We ran r²SCAN on Sn₆SiO₈ [P6₃mc] and found that its number of electrons in occupied 5s states per Sn atom is 1.5, its Sn 5s-band center vs. VBM (occupied states) is -4.28 eV, its number of electrons in occupied 5p states per Sn atom is 1.3, its Sn 5p-band center vs. VBM (occupied states) is -3.02 eV, its number of electrons in occupied 3p states per Si atom is 0.9 and its Si 3p-band center vs. VBM (occupied states) is -5.33 eV.